Calculated properties

HfAu2Sn (space group No. 225) was studied in MACE-MPA-0 (machine-learned potential), where its volume of the unit cell (Z = 4) equals 326.7 Å³.

Within LC-ωPBE, Ge4S2SeTe (space group No. 12) is found to have a volume of the unit cell of 364.0 Å³, a number of formula units Z of 2 and a volume per atom of 22.75 Å³.

MgTeMoO6 (space group No. 18) was studied in r²SCAN+rVV10, where its volume of the unit cell equals 231.5 Å³, its number of formula units Z equals 2 and its volume per atom equals 12.86 Å³.

Within MACE-MPA-0+D3(BJ) (machine-learned potential), LaGaO3 (space group Imma) is found to have a volume of the unit cell (Z = 4) of 238.1 Å³.

HfZrAl4 (space group F-43m) was studied in PET-MAD-S 1.6 (machine-learned potential), where its volume of the unit cell equals 412.0 Å³ and its number of formula units Z equals 4.

Within PET-OMat-S (machine-learned potential), PtSbTe (space group No. 31) is found to have a volume of the unit cell (Z = 2) of 152.9 Å³ and a volume per atom of 25.49 Å³.

ordered Hf0.25Zr0.75O2 (space group No. 121) was studied in SevenNet-l3i5 (machine-learned potential), where its volume of the unit cell equals 279.2 Å³, its number of atoms in the cell equals 24 and its volume per atom equals 11.64 Å³.

C4H5NO3 (space group P212121) was studied in r²SCAN+D3(BJ), where its volume of the unit cell (Z = 4) equals 468.3 Å³.

La2CoFeSi4 (space group Amm2) was studied in PET-OMat-S (machine-learned potential), where its volume of the unit cell equals 286.7 Å³, its number of formula units Z equals 2 and its volume per atom equals 17.92 Å³.

Within PET-MAD-S 1.6 (machine-learned potential), ordered Sn0.5Ge0.25Si0.25 (space group No. 156) is found to have a volume of the unit cell (8 atoms) of 225.5 Å³.

Within PBEsol, Pb3STe2 (space group No. 12) is found to have a volume of the unit cell of 367.5 Å³, a number of formula units Z of 2 and a volume per atom of 30.62 Å³.

Within LDA, delta-molybdenum mononitride (space group No. 186) is found to have a volume of the unit cell (16 atoms) of 154.6 Å³ and a volume per atom of 9.660 Å³.

SnZrO3 (space group No. 221) was studied in SevenNet-0 (machine-learned potential), where its volume of the unit cell (Z = 1) equals 73.83 Å³ and its volume per atom equals 14.77 Å³.

Within PBEsol, Mn2Co5Pt3 (space group No. 156) (remark: doubtful) is found to have a volume of the unit cell (Z = 1) of 119.7 Å³.

Cu2PF (space group P-4m2) was studied in vdW-DF-cx (remark: doubtful: it relaxed to a cell whose proportions differ from the given one's by over 8%), where its volume of the unit cell equals 54.86 Å³, its number of formula units Z equals 1 and its volume per atom equals 13.72 Å³.

Within r2SCAN, NbNi15Al4 (space group P4/mmm) is found to have a volume of the unit cell of 223.4 Å³, a number of formula units Z of 1 and a volume per atom of 11.17 Å³.

Ba3Hf3Al2C2 (space group No. 115) was studied in PBE, where its volume of the unit cell equals 247.7 Å³ and its number of atoms in the cell equals 10.

In5P2AsSb2 (space group No. 119) was studied in r2SCAN, where its volume of the unit cell equals 597.2 Å³ and its number of formula units Z equals 2.

Bi2FeGaO6 (space group No. 146) was studied in MACE-MPA-0 (machine-learned potential), where its volume of the unit cell (hexagonal axes) equals 385.6 Å³, its number of atoms in the cell equals 30 and its volume per atom equals 12.85 Å³.

AsP3Se6 (space group Cm) was studied in rev-vdW-DF2, where its volume of the unit cell equals 452.0 Å³, its number of formula units Z equals 2 and its volume per atom equals 22.60 Å³.

NdAgSe2 (space group No. 166) was studied in r²SCAN+rVV10, where its volume of the unit cell (hexagonal axes) equals 300.4 Å³, its number of formula units Z equals 3 and its volume per atom equals 25.03 Å³.

alpha-tin (space group No. 227) was studied in PET-OMat-S (machine-learned potential), where its volume of the unit cell (8 atoms) equals 294.6 Å³ and its volume per atom equals 36.83 Å³.

Within MACE-MPA-0 (machine-learned potential), ordered CoGa0.5Al0.5 (space group No. 225) is found to have a volume of the unit cell of 188.1 Å³, a number of atoms in the cell of 16 and a volume per atom of 11.76 Å³.

Within r²SCAN+U, UO2 (space group Pnma) is found to have a volume of the unit cell of 152.8 Å³, a number of formula units Z of 4 and a volume per atom of 12.73 Å³.